Within r²SCAN+SOC, HfZrTiN2 (R3m) is found to have a unit cell volume (hexagonal axes) of 198.0 Å³, a number of formula units Z of 3 and a volume per atom of 13.20 Å³.